Computed values

HfV5CN5 (#156) by PBE => unit cell volume 112.8 Å³, number of formula units Z 1
Pb3STeSe (C2/m) by HISS => unit cell volume (24 atoms) 715.4 Å³
ordered ScPtPdZn0.5Cd0.5 (#115) by r2SCAN => volume of the conventional unit cell 131.3 Å³, number of atoms in the cell 8, volume per atom 16.41 Å³
KC4N3 (P-1) by PET-MAD-S 1.6 (machine-learned potential) => unit cell volume 289.0 Å³, number of formula units Z 2, volume per atom 18.06 Å³